Computed values

DFT (PBEsol) gives Ir3Pd (space group Pm-3m, cubic) a conventional cell volume of 56.62 Å³ and a number of atoms in the cell of 4.

DFT (PBEsol) gives Co5Ni (space group P4/mmm, tetragonal) a volume of the conventional unit cell (6 atoms) of 62.43 Å³ and a volume per atom of 10.40 Å³.

DFT (PBE) predicts that chalcopyrite CuAlSe2 has a unit cell volume of 356.4 Å³ and a number of atoms in the cell of 16.

r2SCAN+rVV10 predicts that Al2SeO6 (space group Pnnm) has a unit-cell volume (Z = 2) of 167.9 Å³.

PET-OMat-S (machine-learned potential) predicts that MgSc4Ag2Zn (space group R-3m) has a unit cell volume (hexagonal axes, 24 atoms) of 492.8 Å³.

r2SCAN meta-GGA predicts that Ta3Sn2C2 (space group R-3m, rhombohedral) has a volume of the unit cell (hexagonal axes) of 356.2 Å³ and a number of atoms in the cell of 21.

MACE-MPA-0+D3(BJ) (machine-learned potential) predicts that CaOBr (space group C2/m, monoclinic) has a unit cell volume of 260.5 Å³ and a number of atoms in the cell of 12.

r2SCAN meta-GGA predicts that CoPd4Zn (space group P4/mmm, tetragonal) (remark: doubtful: the cell isn't fully relaxed) has a unit cell volume (Z = 1) of 84.12 Å³ and a volume per atom of 14.02 Å³.

r2SCAN meta-GGA gives Ba3CaSn2 (space group Ibam, orthorhombic) a conventional cell volume of 1031 Å³ and a number of formula units Z of 4.

r2SCAN+rVV10 predicts that Na3Ag3P2 (space group R-3m) has a unit cell volume (hexagonal axes) of 522.2 Å³ and a number of atoms in the cell of 24.

DFT (PBE) gives IrNiSi2 (space group Pmc21) a unit-cell volume of 107.2 Å³ and a number of formula units Z of 2.

r2SCAN meta-GGA predicts that EuYN2 (space group P4/nmm, tetragonal) has a unit cell volume of 122.5 Å³ and a number of formula units Z of 2.